formula, space group, case, functional, remark, mean electron effective mass [m_e]
tetragonal FeBa2O3Br, No. 129, -, r²SCAN+U+rVV10, -, 39.00
BeCuGaSe3, Cc, -1% biaxial strain in the (001) plane, r2SCAN, -, 0.17
rhombohedral PaCo2Ba2O6, No. 166, -, r²SCAN+U, -, 7.60
tetragonal ZnCd2Mg3Se6, No. 115, -, r2SCAN, -, 0.17
monoclinic Ag4Rb2S3, No. 12, -, r2SCAN, -, 0.33
NaTl2AlF6, Fm-3m, -, BLYP, -, 0.51
trigonal SiSe2, No. 164, +2.25% biaxial strain in the (0001) plane, LDA, doubtful: the gap is so narrow that the bands may be inverted, 0.27
monoclinic Al4CoB2O10, No. 14, -, r²SCAN+U, -, 26.00
rhombohedral Ti5La4Ba2O18, No. 160, -, r2SCAN, -, 2.20
monoclinic TbRbCs2Cl6, No. 14, -, r²SCAN+rVV10, -, 3.10
BiF3, P63/mmc, -, LDA, doubtful, 2.10
orthorhombic ZnPb2S2Se, No. 36, -, r2SCAN, -, 0.39